Computed values

crystal & space group & method & bulk modulus [GPa] \\
\hline
Mg5TiZn6 & Cmmm & r²SCAN & 66 \\
C28H32Br2CuN8O2 & P-1, no. 2 & r2SCAN+rVV10 & 15 \\
titanium iron antimonide TiFeSb & F-43m, no. 216 & r²SCAN & 102 \\
titanium tungsten nitride Ti3WN2 & Imm2, no. 44 & PET-OMat-S (machine-learned potential) & 195 \\
strontium copper nitride SrCuN & P42/mmc, no. 131 & MACE-MPA-0 (machine-learned potential) & 78 \\
cesium potassium platinum hydride Cs3KPt2H4 & P-4m2, no. 115 & PET-OMAD-S (machine-learned potential) & 14 \\
Au-Ga compound AuGa & Pnma, no. 62 & GGA-PBEsol & 108 \\
Bi8MnAl7(BO3)16 & C2, no. 5 & r²SCAN & 29 \\